DFT (LDA) gives B1 lanthanum monophosphide a conventional cell volume of 209.4 Å³, a number of formula units Z of 4 and a volume per atom of 26.18 Å³.
PET-OMat-S (machine-learned potential) gives NiAgPd3Al (space group P-6m2) a conventional cell volume (6 atoms) of 89.29 Å³.
r²SCAN+U+rVV10 gives MoKH2Br8 (space group P-1) a cell volume of 344.8 Å³, a number of atoms in the cell of 12 and a volume per atom of 28.73 Å³.
rev-vdW-DF2 predicts that Lu2NBr2 (space group R-3m) has a volume of the conventional unit cell (hexagonal axes) of 312.0 Å³, a number of formula units Z of 3 and a volume per atom of 20.80 Å³.
r²SCAN+rVV10 predicts that CsY10O10 (space group I4/mmm) has a unit cell volume of 992.9 Å³ and a number of formula units Z of 2.
PBE+D3(BJ) gives Sn4HfS10 (space group P-3m1) a unit cell volume (Z = 1) of 334.9 Å³ and a volume per atom of 22.33 Å³.
DFT-PBE gives wolframite-type scandium orthotantalate a conventional cell volume (Z = 2) of 143.1 Å³ and a volume per atom of 11.92 Å³.
r²SCAN+rVV10 gives ReSTe (space group P-6m2) a conventional cell volume (6 atoms) of 128.2 Å³.
SevenNet-l3i5 (machine-learned potential) predicts that PtPdCo6Ti8 (space group P2/m) has a cell volume (16 atoms) of 223.0 Å³.
DFT-HSE06 predicts that MoCs2OCl5 (space group I4mm) has a cell volume of 572.5 Å³ and a number of formula units Z of 2.
PET-MAD-S 1.6 (machine-learned potential) predicts that monoclinic gallium sesquioxide has a unit cell volume of 210.1 Å³, a number of atoms in the cell of 20 and a volume per atom of 10.50 Å³.
PBE+D3(BJ) predicts that BiSbTe3 (space group C2/m) has a unit cell volume (20 atoms) of 634.9 Å³.
PET-OMAD-S (machine-learned potential) gives scandium orthoniobate (space group C2/m) a conventional cell volume (Z = 4) of 326.4 Å³.
DFT-PBEsol gives BaMg2H6 (space group P4/mmm) a unit-cell volume of 121.9 Å³, a number of formula units Z of 1 and a volume per atom of 13.55 Å³.
MS2 gives Ga2CuTa (space group P4/mmm) a unit cell volume of 57.07 Å³ and a number of formula units Z of 1.
DFT-r2SCAN predicts that ZnBa2As2 (space group Ibam) has a volume of the unit cell (20 atoms) of 614.6 Å³.
DFT-PBEsol gives In2PAs (space group R3m) a volume of the unit cell (hexagonal axes, 24 atoms) of 641.9 Å³.
PET-OMat-S (machine-learned potential) gives AlZn2La4 (space group R-3m) a unit cell volume (hexagonal axes, 21 atoms) of 611.9 Å³ and a volume per atom of 29.14 Å³.
DFT-HSE06 predicts that B2 FeCo has a volume of the conventional unit cell (Z = 1) of 23.59 Å³.
DFT-r2SCAN predicts that MnAu2Al (space group Fm-3m) has a volume of the conventional unit cell (Z = 4) of 260.1 Å³.
MS0 predicts that CuIrY2C (space group P4/mmm) has a cell volume V of 93.40 Å³ and a number of atoms in the cell of 5.
revPBE gives alpha-Ti (space group P63/mmc) a unit cell volume (2 atoms) of 35.47 Å³.
DFT-r2SCAN gives ScMn2O6 (space group P-31m) a cell volume V (9 atoms) of 91.44 Å³ and a volume per atom of 10.16 Å³.
DFT-r2SCAN gives CrCs2Te2 (space group Ibam) a cell volume V (Z = 4) of 885.2 Å³.